Formula; Space group; Case; Functional; Remark; Result; lab value
RbC2O2; P-1; N substituting for C, 1 in 12; LDA; -; "net spin moment of the cell 1 μB; largest spin moment on one atom 0.294 μB"; -
RhAs2; P21/c; Se on As's site, site 4e at 0.34 0.63 0.13, in the growth that favours it most; r2SCAN with HSE06 band edges; further charges may be stable; formation energy with Fermi level in mid gap 0.41 eV; -
calcium magnesium gallium nitride CaMg2Ga2N4; #8; (100) slab, outermost layer half a plane of Ca, subsurface N; r2SCAN; -; "mean surface energy 1.62 J/m²; mean tensile surface stress averaged over directions 1.1 N/m"; -
C11H23N3OS2; #2; -; r2SCAN+rVV10; -; "field gradient Vzz (O) -16.7 ×10²¹ V/m²; field gradient's asymmetry (O) 0.92; quadrupole coupling size (O) 10.3 MHz; highest NQR line (O) 2.77 MHz"; -
AsNSr2Zn; #11; T/K = 600; r2SCAN; -; "lattice thermal conductivity within one 100 nm grain (a) 1.3 W/(m K); lattice thermal conductivity within one 100 nm grain (b) 2.2 W/(m K); lattice thermal conductivity within one 100 nm grain (c) 1.0 W/(m K)"; -
Ca2PdP3; Fmmm; -; r2SCAN; -; volume 20 Å³/atom; -
chalcopyrite CuInTe2; -; conduction-band electrons; r2SCAN + spin-orbit coupling; The undoped crystal's own electrons and holes change the coefficient by 10 μV/K or more up to 10¹⁸ per cm³ at 600 K and up to 10¹⁹ at 900 K, and the second set's often at heavier doping and lower temperature too. Those values hang on the gap, and on giving electrons and holes the same relaxation time. r2SCAN usually makes a gap too narrow. HSE06 gives these bands a gap of 0.80 eV; highest power factor over relaxation time (with a coefficient of at least 100 microvolt per K, 300 K) 0.77 ×10¹⁰ W/(m K² s); -
AsNpS; #129; -; PET-OMat-S (machine-learned potential); -; volume 20 Å³/atom; -
high-temperature monoclinic BiO4P; -; T/K = 300; r2SCAN; -; "lattice thermal conductivity 3.3 W/(m K); isotopically pure lattice thermal conductivity 3.3 W/(m K); lattice thermal conductivity in 100 nm grains 2.5 W/(m K); lattice thermal diffusivity 1.6 mm²/s; isochoric heat capacity 2.11 MJ/(m³ K); heat capacity weighted anharmonic linewidth percent of frequency 3.3"; -
Cd4BeO5; I41/amd; -; r2SCAN; -; net magnetic moment 0.0 μB/atom; -
CaGeTe2; #123; -; PBEsol; doubtful; "mean electronic relative permittivity 31.07; long-wavelength refractive index (mean over directions) 5.574"; -
monoclinic HfO2; P21/c; F on O's site next to Sr on Hf's site; r2SCAN; "the host may rearrange around F_O–Sr_Hf(+2); a lower state of F_O–Sr_Hf(+2) may be missing; the host may rearrange around F_O–Sr_Hf(+1)"; transition level above valence band (+2/+1) -0.58 eV; -
BiInO3; Pcca; -; r2SCAN; -; "nearest neighbours (In–O) 2.06 Å; nearest neighbours (Bi–O) 2.21 Å"; -
SrMgCu10 intermetallic; #47; -; r2SCAN; -; "interband ε2 (3 eV) 7.7; interband ε2 (5 eV) 4.0"; -
Ru3NiAl4 intermetallic; #47; -; PBEsol; -; "electron-phonon coupling constant λ 0.263; electrons' mean free path at 300 K 11.58 nm"; -
rock-salt magnesium oxide (100) on chalcopyrite silver indium telluride (001); -; -; r2SCAN+rVV10 with HSE06 band edges; -; "valence offset (film less substrate) -0.781 eV; conduction offset (film less substrate) 5.12 eV"; -
HfCuAg; I4mm; -; LAK; -; "density of states within about 0.2 eV of the Fermi level 0.602 states/eV per atom; mean Fermi velocity 2.777 10⁵ m/s"; -
rock salt BaO; #225; -; r2SCAN; -; calculated band gap 2.4 eV; band gap = 4.2 eV (single crystal)
orthorhombic LaO3Sc; -; point defect Mg_La; r2SCAN with HSE06 band edges; -; "zero phonon line (electron capture at charge 0) 5.09 eV; relaxation energy (electron capture at charge 0) 1.01 eV; mean phonon energy (electron capture at charge 0) 52 meV; lower bound on the Huang Rhys factor (electron capture at charge 0) 19.4; classical barrier to nonradiative capture (electron capture at charge 0) 4.11 eV; emission peak if radiative (electron capture at charge 0) 4.08 eV"; -
hafnium phosphide Hf3P; #86; (001) slab; r2SCAN; -; work function 3.9 eV; -
ScMg2Au intermetallic; #216; -; r2SCAN; -; "wavelength (dip in reflectance) 470 nm; reflectance (dip in reflectance) 35 %"; -
perovskite CdCsF3; -; holes in the valence band; r2SCAN + spin-orbit coupling; -; "Seebeck coefficient at 300 K (doping 1e+18 per cm³) 700 μV/K; Seebeck coefficient at 300 K (doping 1e+19 per cm³) 502 μV/K; Seebeck coefficient at 300 K (doping 1e+20 per cm³) 303 μV/K; Seebeck coefficient at 300 K (doping 1e+21 per cm³) 109 μV/K"; -
CsF6GeRb; #149; -; r2SCAN + spin-orbit coupling; -; "valence spin splitting 0.00 meV; conduction spin splitting 0.00 meV"; -
copper scandium zirconium sulfide CuScZrS4; #74; -; HSE06 + spin-orbit coupling; -; "undoped conductivity over relaxation time (600 K) 0.0030 ×10¹⁸ per Ω m s; undoped conductivity over relaxation time (900 K) 0.063 ×10¹⁸ per Ω m s"; -
zirconium chromium germanide ZrCrGe; #189; -; r2SCAN; -; "shear modulus 88.3 GPa; Young's modulus 215 GPa; Poisson ratio 0.21; density 7.05 g/cm³; hydrostatic bulk modulus 125 GPa; universal anisotropy index 0.31"; -
Fe2O9Te3; #62; -; r2SCAN+U; -; "electron mass (along b) 1.9 m_e; electron mass (along a) 16 m_e; electron mass (along c) 44 m_e"; -
K2SSb2Se3; #1; pressurized to 8 GPa; PBEsol; doubtful: the gap is so narrow that the bands may be inverted; mean electron effective mass 0.30 m_e; -
InP; F-43m; Ni migration by the interstitial mechanism, zinc-blende, charge 0; HSE06; -; migration barrier (in all three dimensions) 0.80 eV; -
sodium cadmium protactinium oxide Na4Cd3PaO8; #166; -; r2SCAN; -; volume 13 Å³/atom; -
ZrRuZn4 intermetallic; #216; -; r2SCAN; -; "nearest neighbours (Zn–Zn) 2.47 Å; nearest neighbours (Ru–Zn) 2.91 Å; nearest neighbours (Zr–Zn) 2.91 Å"; -
RhPt2Au intermetallic; #123; -; r2SCAN; -; calculated band gap with spin-orbit coupling 0.00 eV; -
AgAuTe2S2; P2/c; -; r2SCAN+rVV10; -; "permittivity at 633 nm (ε1) 9.9; permittivity at 633 nm (ε2) 17"; -